Calculated properties

| formula | theory | Fröhlich-model mass m* of valence-band holes [m₀] | me* (Fröhlich model) [m₀] |
|---|---|---|---|
| wurtzite CdTe | r2SCAN | 0.59 | 0.096 |